rhombohedral Y₈P₃NS₃ [R-3m] by r2SCAN -> ΔE_f -1.90 eV per atom
rhombohedral Cu₄Co₃ [R-3m] by r2SCAN -> ΔE_f 0.10 eV per atom
Ga4O5 [P21] by r2SCAN -> ΔE_f -1.91 eV per atom
orthorhombic PdNb₂ [Fmmm] by PET-OMat-S (machine-learned potential) -> ΔE_f -0.21 eV per atom
orthorhombic Th₂S₃ [Pnma] by PBE -> ΔE_f -1.96 eV per atom [measured: formation enthalpy -1083.2 kJ/mol (orthorhombic, 298 K)]
rhombohedral ZnMgCu₇Ca₃ [R-3m], R-3m ordering, 0% unlike pairs by PBEsol -> ΔE_f -0.10 eV per atom
orthorhombic Pt₂NiMg₈ [Immm] by r2SCAN -> ΔE_f -0.42 eV per atom
tetragonal CuAg₂TlF₈ [I-4] by r2SCAN -> ΔE_f -1.60 eV per atom
monoclinic NpTl₃Br₆ [P2₁/c] by r2SCAN+U -> ΔE_f -1.38 eV per atom
monoclinic AgNiCa₂ [C2/m] by r2SCAN -> ΔE_f -0.21 eV per atom
orthorhombic MoNb₃ [Cmcm] by HSE06 (remark: doubtful: it includes the strain energy of another functional's geometry) -> ΔE_f -0.05 eV per atom
triclinic La₃CI₆ [P-1] by r2SCAN -> ΔE_f -1.56 eV per atom
SrAu5Zn2 [Immm] by r2SCAN -> ΔE_f -0.38 eV per atom
triclinic CaSrBa₂S₄ [P-1] by LDA (remark: doubtful: it includes the strain energy of another functional's geometry) -> ΔE_f -2.41 eV per atom
Pt3AuInSn [P3m1] by r2SCAN -> ΔE_f -0.32 eV per atom
orthorhombic Sn₂AuNi [Pmmn] by r2SCAN -> ΔE_f -0.12 eV per atom